1. AlMn3Ta2 (P4/mmm, No. 123), ε_biax = -1.2% in the (110) plane: PBEsol strain normal to the (110) plane 0.989 %
2. Rb2PdWS4 (Fddd): r²SCAN+rVV10 shifted to the HSE06 gap refractive index at long wavelengths 2.44, electronic permittivity 5.97, refractive index at 589 nm 2.97, birefringence at long wavelengths 0.391, birefringence at 589 nm 0.361, onset of direct absorption at 1 per μm 2.00 eV
3. Gd3Si5/GaSb(110) interface: r²SCAN with HSE06 band edges (remark: this method failed a lab check: a barrier's change between two contacts on one III–V crystal; this method failed a lab check: a barrier's change between two nitrides or other such compounds on Si or Ge; 4f levels left out) electron barrier 0.126 eV, hole barrier 0.412 eV
4. Ag4Rb2S3 (C2/m, No. 12), Ag self-interstitial: HSE06 (remark: further charges may be stable) transition level above valence band (+1/0) 0.92 eV, transition level below conduction band (+1/0) 0.02 eV
5. HgSb2Se2Cl2 (C2/m): r²SCAN + spin-orbit coupling valence spin splitting 0.00 meV, valence spin splitting coefficient α 0.00 eV Å, conduction spin splitting 0.00 meV, conduction spin splitting coefficient α 0.00 eV Å
6. Ag2HgSSe3Sn (Cm, No. 8): r²SCAN+rVV10 electron density of states mass 0.071 m_e, effective density of conduction states at 300 K 4.7e+17 per cm³, distance to the next conduction band 2.31 eV, hole mass 0.76 m_e, hole density of states mass 1.2 m_e, effective density of valence states at 300 K 3.3e+19 per cm³
7. Al3CuSc2 (Pmm2, No. 25): r²SCAN nearest neighbours (Cu–Al) 2.45 Å, nearest neighbours (Al–Al) 2.58 Å, nearest neighbours (Sc–Al) 2.91 Å, nearest neighbours (Sc–Cu) 2.95 Å
8. As2Sc6SeTe3 (C2/m, No. 12): r²SCAN states at the Fermi level 0.48 per eV per atom
9. BiMnO6Sn (Pc, No. 7): r²SCAN+U log moment slope with log volume 0.19, hydrostatic bulk modulus 160 GPa
10. Fe4HfMg (F-43m, No. 216): r²SCAN + spin-orbit coupling spin magnetisation 1.11 T
11. A15 Mo3Si (Pm-3n): r²SCAN phonon energy below which half of the resistivity at 77 K lies 23 meV
12. Sc8Ni2Ru (C2/m): r²SCAN elastic constant (C44) 30.0 GPa, elastic constant (C55) 26.0 GPa, elastic constant (C66) 25.4 GPa, elastic constant (C15) 0.4 GPa, elastic constant (C25) 1.8 GPa, elastic constant (C35) -5.7 GPa
13. Rh(111) deposited on La2SiO5(−101): r²SCAN+rVV10 (remark: this method failed a lab check: a work of adhesion's change between two substrates) work of separation 1.32 J/m², work of adhesion (at most twice the metal's surface energy) 1.32 J/m², contact angle 120 degrees
14. Cu3La2Ru (Cm, No. 8): r²SCAN elastic constant (C44) 21.9 GPa, elastic constant (C55) 14.3 GPa, elastic constant (C66) 14.9 GPa, elastic constant (C15) 17.0 GPa, elastic constant (C25) 12.5 GPa, elastic constant (C35) 2.2 GPa
15. Cs2TeSe4 (C2/m): r²SCAN+rVV10 bulk over shear modulus 1.95, longitudinal sound speed 2.57 km/s, transverse sound speed 1.42 km/s, mean sound speed 1.58 km/s, Debye temperature 143 K, minimum lattice thermal conductivity 0.28 W/(m K)
16. FeGe2Ti2 (P4/mbm, No. 127): r²SCAN bulk modulus 141 GPa
17. Al4CO4 (Cmc2_1, No. 36), (001) plane strained biaxially by +1%, remaining dimensions unchanged: MS-PBEl calculated smallest direct gap 4.289 eV
18. Cr2DySi2 (I4/mmm, No. 139), (101) facet, Dy termination above Cr: r²SCAN work function 2.7 eV
19. C14H20N2NaO2P (Cc, No. 9): r²SCAN+rVV10 bulk modulus 10 GPa
20. BaO8SrY4 (Pmc2_1, No. 26): HSE06 calculated band gap 5.0 eV
21. Cu5Ge2 (R-3m, No. 166): r²SCAN shear modulus 18.8 GPa, Young's modulus 53.7 GPa, Poisson ratio 0.43, density 8.14 g/cm³, hydrostatic bulk modulus 125 GPa, universal anisotropy index 49
22. CoNi2Ti (Amm2, No. 38): PBEsol+DMFT at 600 K with a fixed double counting magnetic ions' share of the states at the poorer edge of the gap by DMFT, taken as 0 if there is no gap or a wide band sets it 0.00 %, mean lasting moment of the Co atoms by DMFT 0.37 μB
23. fergusonite YNbO4 (C2/c), Y on Nb's site: r²SCAN with HSE06 band edges (remark: further charges may be stable) transition level above valence band (-1/-2) 1.44 eV, transition level below conduction band (-1/-2) 3.80 eV
24. AlCu2InS2Se2 (P1, No. 1), holes: HSE06 + spin-orbit coupling Seebeck coefficient at 600 K (doping 1e+18 per cm³) 674 μV/K, Seebeck coefficient at 600 K (doping 1e+19 per cm³) 477 μV/K, Seebeck coefficient at 600 K (doping 1e+20 per cm³) 289 μV/K, Seebeck coefficient at 600 K (doping 1e+21 per cm³) 135 μV/K
25. I2NiO6 (P2_1, No. 4): r²SCAN distance to the next valence band of its spin 0.00 eV
26. Sr3Ni4P4 (Immm): r²SCAN plasma frequency 3.14 eV, rms Fermi velocity 3.39 ×10⁵ m/s, resistivity times mean free path 17.9 ×10⁻¹⁶ Ω m², lowest plasma frequency 2.44 eV, highest plasma frequency 3.79 eV, resistivity times mean free path along best axis 13.4 ×10⁻¹⁶ Ω m²
27. AsO5W (C2/c, No. 15): r²SCAN+U bulk modulus 78 GPa
28. Ge5STe4 (Imm2, No. 44), holes: r²SCAN + spin-orbit coupling (remark: The undoped crystal's own electrons and holes change the coefficient by 10 μV/K or more up to 10¹⁹ per cm³ at 600 K and up to 10¹⁹ at 900 K, and the second set's often at heavier doping and lower temperature too. Those values hang on the gap, and on giving electrons and holes the same relaxation time. r2SCAN usually makes a gap too narrow. HSE06 gives these bands a gap of 0.47 eV) Seebeck coefficient at 900 K (doping 1e+18 per cm³) 113 μV/K, Seebeck coefficient at 900 K (doping 1e+19 per cm³) 187 μV/K, Seebeck coefficient at 900 K (doping 1e+20 per cm³) 222 μV/K, Seebeck coefficient at 900 K (doping 1e+21 per cm³) 104 μV/K
29. amorphous Sb40S36Te24: r²SCAN+rVV10 (remark: a learned potential made the glass; its conductivities tend to be high) Cahill-Pohl minimum thermal conductivity at 300 K 0.27 W/(m K), Cahill-Pohl minimum thermal conductivity at high temperature 0.27 W/(m K), longitudinal speed of sound 2.34 km/s, transverse speed of sound 1.22 km/s
30. AlB2GaO6 (R-3, No. 148): r²SCAN bulk modulus 221 GPa
31. Pt2Te (P63/mmc), (0001) surface, 17.4 Å film: PBEsol work function 5.1 eV
32. GdO4Sr2 (Pbam, No. 55): r²SCAN mean Bader basin volume (Sr) 16.9 Å³, mean Bader basin volume (Gd) 14.4 Å³, mean Bader basin volume (O) 16.1 Å³